## C13H11N3OS (space group P-1, triclinic)
r2SCAN+rVV10 results
V_zz(O): 13.9 ×10²¹ V/m²
EFG asymmetry (O): 0.08
magnitude of the O quadrupole coupling constant: 8.59 MHz
position of the highest-frequency peak in the oxygen NQR spectrum: 2.57 MHz
V_zz(S): 22.0 ×10²¹ V/m²
EFG asymmetry (S): 0.43

## Cs2Cu2Si8O19 (space group P21/m, monoclinic)
r2SCAN+U results
V_zz(Cu): -10.9 ×10²¹ V/m²
EFG asymmetry (Cu): 0.04
magnitude of the Cu quadrupole coupling constant: 58.1 MHz
position of the highest-frequency peak in the copper NQR spectrum: 29.0 MHz

## Ba2LaAg (space group P4mm, tetragonal)
r²SCAN results
V_zz(La): 8.62 ×10²¹ V/m²
EFG asymmetry (La): 0.00
magnitude of the La quadrupole coupling constant: 42.9 MHz
position of the highest-frequency peak in the lanthanum NQR spectrum: 9.20 MHz
V_zz(Ag): -2.76 ×10²¹ V/m²
EFG asymmetry (Ag): 0.00

## Rh3InSnS2 (space group R-3m, rhombohedral)
r²SCAN results
V_zz(Sn): -29.9 ×10²¹ V/m²
EFG asymmetry (Sn): 0.00
V_zz(S): -4.83 ×10²¹ V/m²
EFG asymmetry (S): 0.00
magnitude of the S quadrupole coupling constant: 8.10 MHz
position of the highest-frequency peak in the sulfur NQR spectrum: 4.05 MHz

## Ta6W5Mn (space group Immm, orthorhombic)
r²SCAN results
V_zz(Mn): 0.29 ×10²¹ V/m²
EFG asymmetry (Mn): 0.37
magnitude of the Mn quadrupole coupling constant: 2.30 MHz
position of the highest-frequency peak in the manganese NQR spectrum: 0.673 MHz

## RbK2PdF5 (space group P4/mbm, tetragonal)
r²SCAN results
V_zz(Rb): -3.38 ×10²¹ V/m²
EFG asymmetry (Rb): 0.00
magnitude of the Rb quadrupole coupling constant: 10.9 MHz
position of the highest-frequency peak in the rubidium NQR spectrum: 5.45 MHz
V_zz(K): -2.45 ×10²¹ V/m²
EFG asymmetry (K): 0.27

## Zr2Pt9In (space group P4/mmm, tetragonal)
r²SCAN results
V_zz(Zr): -0.18 ×10²¹ V/m²
EFG asymmetry (Zr): 0.00
magnitude of the Zr quadrupole coupling constant: 0.778 MHz
position of the highest-frequency peak in the zirconium NQR spectrum: 0.233 MHz
V_zz(In): 1.88 ×10²¹ V/m²
EFG asymmetry (In): 0.00

## BaPtBi2 (space group Cmcm, orthorhombic)
r2SCAN+rVV10 results
V_zz(Ba): -0.45 ×10²¹ V/m²
EFG asymmetry (Ba): 0.93
magnitude of the Ba quadrupole coupling constant: 2.55 MHz
position of the highest-frequency peak in the barium NQR spectrum: 1.45 MHz

## K2Ag2SnS4 (space group P2/c, monoclinic)
r2SCAN+rVV10 results
V_zz(Ag): -11.0 ×10²¹ V/m²
EFG asymmetry (Ag): 0.82
V_zz(Sn): -5.22 ×10²¹ V/m²
EFG asymmetry (Sn): 0.69

## K2B2S7 (space group C2/c, monoclinic)
r²SCAN results
V_zz(K): 0.71 ×10²¹ V/m²
EFG asymmetry (K): 0.28
magnitude of the K quadrupole coupling constant: 1.04 MHz
position of the highest-frequency peak in the potassium NQR spectrum: 0.525 MHz
V_zz(B): -0.21 ×10²¹ V/m²
EFG asymmetry (B): 0.95

## Hf3RuAl3Si2 (space group P-62m, hexagonal)
r²SCAN results
V_zz(Si): -1.89 ×10²¹ V/m²
EFG asymmetry (Si): 0.00

## Cs4PbF6 (space group R-3c)
r²SCAN results
V_zz(Pb): -1.15 ×10²¹ V/m²
EFG asymmetry (Pb): 0.00
V_zz(F): 2.47 ×10²¹ V/m²
EFG asymmetry (F): 0.29

## Cu3GaS4 (space group I-42m, tetragonal)
r²SCAN results
V_zz(Ga): -0.30 ×10²¹ V/m²
EFG asymmetry (Ga): 0.00
magnitude of the Ga quadrupole coupling constant: 1.24 MHz
position of the highest-frequency peak in the gallium NQR spectrum: 0.619 MHz
V_zz(S): 4.63 ×10²¹ V/m²
EFG asymmetry (S): 0.15

## InVCl2F (space group P4/mmm, tetragonal)
r2SCAN+U results
V_zz(F): 9.12 ×10²¹ V/m²
EFG asymmetry (F): 0.00

## C9H15NO7S (space group P1, triclinic)
r2SCAN+rVV10 results
V_zz(N): -9.13 ×10²¹ V/m²
EFG asymmetry (N): 0.50
magnitude of the N quadrupole coupling constant: 4.51 MHz
position of the highest-frequency peak in the nitrogen NQR spectrum: 3.94 MHz
V_zz(S): 6.56 ×10²¹ V/m²
EFG asymmetry (S): 0.54

## SrRuZnP (space group P4/nmm)
r²SCAN results
V_zz(P): -1.78 ×10²¹ V/m²
EFG asymmetry (P): 0.00

## AgVOF4 (space group P21/c)
r²SCAN results
V_zz(Ag): -3.73 ×10²¹ V/m²
EFG asymmetry (Ag): 0.43
V_zz(V): -1.71 ×10²¹ V/m²
EFG asymmetry (V): 0.39
magnitude of the V quadrupole coupling constant: 2.15 MHz
position of the highest-frequency peak in the vanadium NQR spectrum: 0.453 MHz

## Hf2RhGe2 (space group P4/mbm, tetragonal)
r²SCAN results
V_zz(Hf): -12.6 ×10²¹ V/m²
EFG asymmetry (Hf): 0.75
magnitude of the Hf quadrupole coupling constant: 1026 MHz
position of the highest-frequency peak in the hafnium NQR spectrum: 206 MHz
V_zz(Rh): -8.11 ×10²¹ V/m²
EFG asymmetry (Rh): 0.00

## CaFePoO6 (space group P-31c, trigonal)
r2SCAN+U results
V_zz(Po): 20.0 ×10²¹ V/m²
EFG asymmetry (Po): 0.20
V_zz(O): 12.4 ×10²¹ V/m²
EFG asymmetry (O): 0.44
magnitude of the O quadrupole coupling constant: 7.68 MHz
position of the highest-frequency peak in the oxygen NQR spectrum: 2.22 MHz

## Fe2MnGa (space group I4/mmm, tetragonal)
r²SCAN results
V_zz(Fe): -1.61 ×10²¹ V/m²
EFG asymmetry (Fe): 0.49
V_zz(Mn): -3.09 ×10²¹ V/m²
EFG asymmetry (Mn): 0.00
magnitude of the Mn quadrupole coupling constant: 24.6 MHz
position of the highest-frequency peak in the manganese NQR spectrum: 7.39 MHz

## C24H24CuN6O14S2 (space group P-1, triclinic)
r2SCAN+rVV10 results
V_zz(Cu): 4.90 ×10²¹ V/m²
EFG asymmetry (Cu): 0.88
magnitude of the Cu quadrupole coupling constant: 26.1 MHz
position of the highest-frequency peak in the copper NQR spectrum: 14.6 MHz
V_zz(S): 17.0 ×10²¹ V/m²
EFG asymmetry (S): 0.84

## LaHfZrIr2 (space group I-4m2, tetragonal)
r²SCAN results
V_zz(La): 8.03 ×10²¹ V/m²
EFG asymmetry (La): 0.00
magnitude of the La quadrupole coupling constant: 40.0 MHz
position of the highest-frequency peak in the lanthanum NQR spectrum: 8.58 MHz
EFG asymmetry (Hf): 0.00

## Ba2RhCu (space group R3m, rhombohedral)
r2SCAN+rVV10 results
V_zz(Rh): 6.37 ×10²¹ V/m²
EFG asymmetry (Rh): 0.00
V_zz(Cu): 5.57 ×10²¹ V/m²
EFG asymmetry (Cu): 0.00
magnitude of the Cu quadrupole coupling constant: 29.6 MHz
position of the highest-frequency peak in the copper NQR spectrum: 14.8 MHz

## Dy2Al3Si2 (space group C2/m, monoclinic)
r²SCAN results
V_zz(Si): 2.01 ×10²¹ V/m²
EFG asymmetry (Si): 0.61

## TlMgIn2Br5 (space group Cmc21)
r2SCAN+rVV10 results
V_zz(Tl): -10.2 ×10²¹ V/m²
EFG asymmetry (Tl): 0.22
V_zz(Mg): -0.55 ×10²¹ V/m²
EFG asymmetry (Mg): 0.31
magnitude of the Mg quadrupole coupling constant: 2.66 MHz
position of the highest-frequency peak in the magnesium NQR spectrum: 0.784 MHz

## Sc8CO4N3 (space group R-3m, rhombohedral)
r²SCAN results
V_zz(C): 0.19 ×10²¹ V/m²
EFG asymmetry (C): 0.00
V_zz(N): 0.56 ×10²¹ V/m²
EFG asymmetry (N): 0.76
magnitude of the N quadrupole coupling constant: 0.279 MHz
position of the highest-frequency peak in the nitrogen NQR spectrum: 0.262 MHz

## ZrFeRh4Zn2 (space group P4/mmm)
r²SCAN results
V_zz(Rh): -2.46 ×10²¹ V/m²
EFG asymmetry (Rh): 0.14

## Na2PbCeSe4 (space group P2/m, monoclinic)
r2SCAN+rVV10 results
V_zz(Pb): 3.74 ×10²¹ V/m²
EFG asymmetry (Pb): 0.23

## PuB2O6 (space group C2, monoclinic)
r2SCAN+rVV10 results
V_zz(B): 2.52 ×10²¹ V/m²
EFG asymmetry (B): 0.46
magnitude of the B quadrupole coupling constant: 2.47 MHz
position of the highest-frequency peak in the boron NQR spectrum: 1.28 MHz

## C7H6MnN4O2 (space group P21/c, monoclinic)
r2SCAN+rVV10 results
V_zz(Mn): 2.93 ×10²¹ V/m²
EFG asymmetry (Mn): 0.66
magnitude of the Mn quadrupole coupling constant: 23.4 MHz
position of the highest-frequency peak in the manganese NQR spectrum: 6.55 MHz

## C17H17NO5 (space group P-1, triclinic)
r2SCAN+rVV10 results
V_zz(N): -4.51 ×10²¹ V/m²
EFG asymmetry (N): 0.11
magnitude of the N quadrupole coupling constant: 2.23 MHz
position of the highest-frequency peak in the nitrogen NQR spectrum: 1.73 MHz

## CuNb4S8 (space group P63/mmc, hexagonal)
r²SCAN results
V_zz(Cu): 1.33 ×10²¹ V/m²
EFG asymmetry (Cu): 0.00
magnitude of the Cu quadrupole coupling constant: 7.08 MHz
position of the highest-frequency peak in the copper NQR spectrum: 3.54 MHz